First-principles data

Task: estimate the GGA-PBEsol result for NaLiV2Se3S (C2/m) (ε_biax = -1.5% in the (001) plane) (remark: doubtful: the gap is so narrow that the bands may be inverted).
Answer: CBM effective mass 0.85 m0

Q: What does rVV10 give for C2H6Cd (P21/c) (under 0.5 GPa pressure)?
A: The CBM effective mass is 0.81 m0.

Task: estimate the AM05 result for post-aragonite calcium carbonate (under 8 GPa pressure) (remark: doubtful).
Answer: CBM effective mass 1.74 m0

Task: estimate the r2SCAN+rVV10 result for monoclinic thallium indium disulfide.
Answer: CBM effective mass 0.28 m0

Task: estimate the r2SCAN+U+rVV10 result for SrFe2I8 (C2/m).
Answer: CBM effective mass 5.60 m0

Task: estimate the r2SCAN+D3(BJ) result for HgInTeI (P3m1) (ε_biax = -1.6% in the (0001) plane).
Answer: CBM effective mass 0.15 m0

Q: What does r2SCAN+U give for Ni2Pt3O8 (C2/m)?
A: The CBM effective mass is 1.50 m0.

Task: estimate the r2SCAN+rVV10 result for Rb2PaPo3 (C2/m).
Answer: CBM effective mass 22.00 m0

Q: What does GGA-PBEsol give for CsRb2Ag3As2 (R-3m)?
A: The CBM effective mass is 0.28 m0.

Q: What does r2SCAN meta-GGA give for CdIn2GeN4 (I-42m)?
A: The CBM effective mass is 0.08 m0.

Task: estimate the r2SCAN+U+rVV10 result for α-MnC2O4·2H2O.
Answer: CBM effective mass 3.20 m0

Task: estimate the HSE06+D3 result for TeSO4 (C2/c) (under 8 GPa pressure) (remark: doubtful).
Answer: CBM effective mass 1.01 m0

Task: estimate the EV93 result for Sn2Mg3S4Se (R3m).
Answer: CBM effective mass 0.89 m0

Task: estimate the rVV10 result for C3H5N3O8 (Cmc21) (under 8 GPa pressure) (remark: doubtful).
Answer: CBM effective mass 6.68 m0

Task: estimate the r2SCAN+U result for NaCe2TaO6 (P21/c).
Answer: CBM effective mass 4.10 m0

Q: What does r2SCAN meta-GGA give for SrSnB2S6 (R-3)?
A: The CBM effective mass is 0.90 m0.

Q: What does r2SCAN meta-GGA give for TlYP2S6 (P21)?
A: The CBM effective mass is 1.50 m0.

Task: estimate the r2SCAN+D3(BJ) result for Mg2SiS4 (P-3m1) (+2% uniaxial strain along [11-20]).
Answer: CBM effective mass 0.34 m0

Task: estimate the GGA-PBEsol result for PbCdSSe (R3m).
Answer: CBM effective mass 0.21 m0

Task: estimate the r2SCAN+rVV10 result for Na2BiSnCl8 (P2/m).
Answer: CBM effective mass 6.60 m0

Q: What does GLLB-SC give for Rb4Te3Se (Pm) (ε_biax = -1.5% in the (001) plane)?
A: The CBM effective mass is 1.02 m0.

Q: What does r2SCAN meta-GGA give for rhombohedral lanthanum gallate (R-3c)?
A: The CBM effective mass is 0.49 m0.

Task: estimate the r2SCAN meta-GGA result for Na2CdGeS4 (I-4).
Answer: CBM effective mass 0.33 m0

Task: estimate the r2SCAN meta-GGA result for barium carbonate (R3m).
Answer: CBM effective mass 1.10 m0